Task: estimate the harmonic phonons in HSE06 (as a correction to r2SCAN's) result for Li7NbO6 (space group P1) (element: Li).
Answer: root-mean-square displacement of Li along one axis at 0 K by HSE06 0.0831 Å and root-mean-square displacement of Li along one axis at 298 K by HSE06 0.115 Å